compound  space group  system  method  result
CuAgPS4  I-4  -  LDA  lowest zone-center optical phonon frequency (negative if imaginary) 60.05 1/cm
PdNiGe  P4/nmm  +0.75% biaxial strain in the (110) plane  PBEsol  lowest zone-center optical phonon frequency (negative if imaginary) 96.77 1/cm
kesterite ZnAg2GeS4  I-4  -  r2SCAN  lowest zone-center optical phonon frequency (negative if imaginary) 30.74 1/cm; ε∞ (isotropic average) 6.480; orientationally averaged refractive index in the long-wavelength limit 2.546
Hg4SnSe5  I4/mmm  -  r2SCAN  lowest zone-center optical phonon frequency (negative if imaginary) 23.86 1/cm
Pd3Mg2Sb  P-3m1  -1.2% biaxial strain in the (0001) plane  PBEsol  lowest zone-center optical phonon frequency (negative if imaginary) 74.66 1/cm
InScY2N4  P4/mmm  +3% biaxial strain in the (001) plane, other dimensions held  vdW-DF3-opt1  lowest zone-center optical phonon frequency (negative if imaginary) -224.0 1/cm
Sr2PI  P-3m1  -  r2SCAN  lowest zone-center optical phonon frequency (negative if imaginary) 34.21 1/cm
La2AsTe  P4/mmm  on the lattice of La2AsSe  HISS  lowest zone-center optical phonon frequency (negative if imaginary) 66.03 1/cm